Crystal & Symmetry & Functional & Remark & Total magnetic moment [μB/formula unit] \\
\hline
orthorhombic Ba4CoTa10O30 & Imm2 & r2SCAN+U & - & 3.00 \\
NaLiZnTe2 & P3m1 & r²SCAN & - & 0.00 \\
monoclinic NaCr(CO3)(SO4) & P21 & r2SCAN+U & - & 0.00 \\
hexagonal LuGaO3 & P63cm & r²SCAN & - & 0.00 \\
Ge(SeO4)2 & C2/c & r2SCAN+rVV10 & - & 0.00 \\
cubic Mn3As7 & Im-3m & r²SCAN & - & 0.00 \\
orthorhombic W2IrB6 & Cmcm & r²SCAN & - & 0.00 \\
rhombohedral AsCrF6 & R-3 & r²SCAN & another spin order may be lower & 3.00 \\
monoclinic Cs2Na2USe4 & C2/m & r2SCAN+rVV10 & - & 0.00 \\
tetragonal Ge2VO4 & P42/mbc & r²SCAN & - & 0.00 \\
tetragonal Pr2Ti2O5S2 & I4/mmm & MS0 & other calculations of this phase find no net moment & 4.00 \\
WC-type zirconium monotelluride & - & r²SCAN & - & 0.00 \\
trigonal lithium vanadium disulfide (LiVS2) & P-3m1 & r²SCAN & not the ground state & 2.0 \\
monoclinic CsW2ReSe3 & P21/m & PBE & - & 0.00 \\
hexagonal Ti2SiN & P63/mmc & r²SCAN & - & 0.00 \\
hexagonal Mg5Hg3 & P63/mcm & PBE & - & 0.00 \\
cubic Zr31N32 & Pm-3m & r²SCAN & - & 0.00 \\
orthorhombic Si2Te & Cmcm & r2SCAN+D4 & - & 0.00 \\
orthorhombic CaNi5Si3 & Cmcm & r²SCAN & - & 0.00 \\
rhombohedral TaNbMn2Ru4 & R-3m & PBEsol & another spin order may be lower & 8.12 \\
ZrGeO4 & I41/a & r²SCAN & - & 0.00 \\
B-type yttrium oxide & - & r2SCAN+rVV10 & - & 0.00 \\
cubic Mn5GaSe8 & F-43m & r²SCAN & - & 11.99 \\
Ag3NiO3 & P42/mnm & PBE+U & - & 0.00 \\
Sc2S3 & Fddd & r2SCAN+rVV10 & - & 0.00 \\
tetragonal Sc14Os3Te8 & P4/mnc & r2SCAN+rVV10 & - & 0.00 \\
Mn2STe & P3m1 & PBEsol & not the ground state & 9.55 \\
tetragonal Ba2Sr2Co2Fe2O9 & P4/mmm & r²SCAN & - & 0.00 \\
triclinic Ga2Si & P-1 & r²SCAN & - & 0.00 \\
triclinic AgCuPu2O8 & P-1 & r2SCAN+U & - & 0.00 \\
tetragonal Co3Pt4Cu & P4/mmm & HSE06 & - & 8.05 \\
Na2CaSi4 & R-3m & r²SCAN & - & 0.00 \\